First-principles data

[r²SCAN] Pt4SeS3 (P-4m2, tetragonal), T = 300 K: κ_lat = 45 W/mK, lattice thermal conductivity κ_pure of isotopically pure material = 46 W/mK, lattice thermal conductivity κL for 100 nm grains = 17 W/mK, lattice component of thermal diffusivity = 24 mm²/s, volumetric heat capacity at constant volume = 1.89 MJ/(m³ K), anharmonic linewidth/frequency (heat-capacity-weighted, %) = 0.27